Simulation summary

* TiAlN2 (space group P4/mmm): r2SCAN heat capacity at constant pressure at 300 K 72.8 J/(mol K), specific heat at 300 K 0.707 J/(g K), electrons part of heat capacity 0.8 J/(mol K)
* AlMo2W (space group P42/mmc): PBEsol+DMFT electronic heat capacity coefficient γ 4.340 mJ/(mol K²)
* SeS (space group P1): r²SCAN+rVV10 vibrational entropy (50 K) 13.6 J/(mol K), vibrational entropy (100 K) 30.4 J/(mol K), vibrational entropy (200 K) 55.8 J/(mol K), vibrational entropy (298 K) 73.4 J/(mol K), vibrational entropy (600 K) 106.6 J/(mol K), vibrational entropy (1000 K) 131.8 J/(mol K)
* Ni3Sn4 with Pt on 1 of 9 Ni sites and Al on 6 of 12 Sn sites: r2SCAN (remark: it fails the test of stability) volume change on forming from the elements -5.46 %, heat of formation -0.367 eV/atom, energy above competing phases 0.15 eV/atom
* NbHf2Sb (space group P4/mmm): PBEsol+DMFT electronic heat capacity coefficient γ 5.912 mJ/(mol K²)
* TbPdGe (space group Imm2): r2SCAN energy above hull 6 meV/atom, states at Fermi level 0.37 per eV per atom, unenhanced Sommerfeld coefficient 2.61 mJ/(mol K²), density 9.59 g/cm³
* Al4Ni4Ca3 (space group I-43m): r2SCAN energy above hull 66 meV/atom, cohesive energy 3.99 eV/atom, states at Fermi level 0.42 per eV per atom, unenhanced Sommerfeld coefficient 10.8 mJ/(mol K²), density 3.84 g/cm³
* Zn6ZrMg (space group Amm2): r2SCAN energy above hull 57 meV/atom, cohesive energy 2.21 eV/atom, states at Fermi level 0.32 per eV per atom, unenhanced Sommerfeld coefficient 6.08 mJ/(mol K²), density 6.60 g/cm³
* AlRh2Ca2 (space group C2/c): r2SCAN energy above hull 10 meV/atom, cohesive energy 4.39 eV/atom, states at Fermi level 0.39 per eV per atom, unenhanced Sommerfeld coefficient 4.55 mJ/(mol K²), density 5.01 g/cm³
* Cr2GaRbO8 (space group C2/m): r2SCAN vibrational entropy (50 K) 30 J/(mol K), vibrational entropy (100 K) 84 J/(mol K), vibrational entropy (200 K) 184 J/(mol K), vibrational entropy (298 K) 263 J/(mol K), vibrational entropy (600 K) 434 J/(mol K), vibrational entropy (1000 K) 577 J/(mol K)
* Ba3Mg2In (space group Cmmm): r2SCAN energy above hull 61 meV/atom, cohesive energy 2.21 eV/atom, states at Fermi level 0.75 per eV per atom, unenhanced Sommerfeld coefficient 10.56 mJ/(mol K²), density 3.92 g/cm³
* NbHfCN (space group Pmma): PBEsol+DMFT electronic heat capacity coefficient γ 2.384 mJ/(mol K²)
* MoZrHfTe6 (space group P3m1): PBEsol+DMFT electronic heat capacity coefficient γ 8.892 mJ/(mol K²)
* AuCo5S8 (space group F-43m): r2SCAN energy above hull 40 meV/atom, cohesive energy 4.08 eV/atom, states at Fermi level 0.29 per eV per atom, unenhanced Sommerfeld coefficient 9.7 mJ/(mol K²), density 5.69 g/cm³, formation energy with spin-orbit coupling -0.458 eV/atom
* CuGeAsSe (space group R3m): r²SCAN, harmonic vibrational entropy at 298 K by r2SCAN 139.6 J/(mol K), highest phonon at Γ without the LO shift by r2SCAN 287 cm⁻¹, most imaginary phonon (negative, or 0 if there is none) by r2SCAN 0 cm⁻¹, lowest optical phonon at Γ (negative if imaginary) by r2SCAN 56 cm⁻¹, mean phonon frequency by r2SCAN 163 cm⁻¹, zero-point energy by r2SCAN 30.3 meV per atom
* MgCa2N2 (space group P21/c): r2SCAN vibrational entropy (50 K) 4.0 J/(mol K), vibrational entropy (100 K) 20.5 J/(mol K), vibrational entropy (200 K) 63.0 J/(mol K), vibrational entropy (298 K) 100.0 J/(mol K), vibrational entropy (600 K) 178.5 J/(mol K), vibrational entropy (1000 K) 240.0 J/(mol K)